Simulation summary

At the MACE-MPA-0 (machine-learned potential) level, C54 TiGe2 (space group Fddd) shows a volume of the conventional unit cell of 385.1 Å³, a number of formula units Z of 8 and a volume per atom of 16.05 Å³.

According to r2SCAN, the potassium indium tungsten oxide KInW2O8 (space group P-3m1) has a volume of the conventional unit cell of 213.6 Å³, a number of formula units Z of 1 and a volume per atom of 17.80 Å³.